First-principles data

Q: What does DFT (r2SCAN) give for RbNaO [P4/nmm]?
A: The D_calc is 3.88 g/cm^3, the energy relative to competing phases is -6 meV atom⁻¹ and the cohesive energy E_c is 2.77 eV per atom.

Task: estimate the r2SCAN, from the optical spectrum result for L21 Au2CuAl.
Answer: intraband plasma energy ħω_p 9.13 eV

Q: What does DFT (PBEsol) give for Pd2CuIn [P4/mmm]?
A: The magnetic moment per atom is 0.00 μ_B/atom.

Task: estimate the hybrid DFT (HSE06) result for barium lutetium oxide (BaLu2O4) [Pnma] (spin-restricted).
Answer: calculated energy band gap 4.71 eV

Task: estimate the DFT (PBEsol) result for LiAsCl6 [R-3] (remark: doubtful).
Answer: average high-frequency dielectric constant 4.488 and long-wavelength index of refraction (isotropic average) 2.119

In the lab, Ta2O5 (phase not stated) shows a formation enthalpy of -2050 kJ/mol (293 K).
Task: estimate the DFT (r2SCAN) result for λ-tantalum(V) oxide [Pbam].
Answer: heat of formation -3.07 eV per atom

Q: What does DFT (PBEsol) give for intermetallic Sc2PtAg [Fm-3m] (wavelength: 633, thickness: 10)?
A: The lowest of the three principal plasma energies is 5.17 eV, the intermediate-to-maximum principal plasma frequency ratio is 1, the 633 nm reflectivity is 44 %, the plasmonic quality factor −ε_1/ε_2 at 633 nm is 0.30, the L* value is 65 and the a* value is 11.

Task: estimate the DFT (r2SCAN) result for CaHgZn [P63/mmc].
Answer: heat of formation -0.44 eV per atom

Task: estimate the isotropic Eliashberg theory in r2SCAN result for tantalum dihydride [Fm-3m].
Answer: superconducting T_c within the isotropic approximation to Eliashberg theory 7.1 K

Q: What does DFT (r2SCAN) give for A15 Ti3Pt?
A: The D_calc is 8.82 g/cm^3, the energy relative to competing phases is -117 meV atom⁻¹, the cohesive energy E_c is 5.63 eV per atom and the density of states at the Fermi energy is 0.71 per eV per atom.

Q: What does DFT (PBE) give for hcp yttrium (remark: without LO-TO splitting)?
A: The top zone-centre optical mode is 150 cm-1.

Q: What does DFT (PBEsol) give for tantalum phosphide [I41md]?
A: The shear modulus (VRH average) is 121.8 GPa, the Young's modulus (Voigt–Reuss–Hill average) is 308.5 GPa, the elastic stiffness c11 is 370.4 GPa, the elastic stiffness c12 is 184.0 GPa, the elastic stiffness c13 is 146.8 GPa and the elastic stiffness c33 is 302.6 GPa.